DFT results

* Nb2S3O [#6]: TM (remark: doubtful: it includes the strain energy of another functional's geometry) energy of mixing from NbO2 and NbS2 in the R3m structure 9.693 meV/atom